Calculated properties

| crystal | space group | theory | result |
|---|---|---|---|
| Pd$_2$AgAl | #123 | PET-OMAD-S (machine-learned potential) | lowest Γ-point phonon frequency excluding acoustic modes (imaginary reported as negative) 105.1 1/cm; α$_V$/3 (300 K) 13.02 ppm/K; macroscopic Grüneisen parameter at room temperature 2.186; C$_p$(300 K) 95.88 J/(mol K); standard entropy at 298.15 K 135.00 J/(mol K) |
| VMoSb$_4$ | #8 | r2SCAN meta-GGA | E$_{hull}$ 35 meV/atom; cohesive energy of the solid 3.47 eV atom⁻¹; density of states at the Fermi level 0.22 per eV per atom; γ$_{bare}$ 3.06 mJ/(mol K²); volumetric mass density 8.18 g/cm3; ΔH$_f$ (incl. SOC) -0.058 eV atom⁻¹ |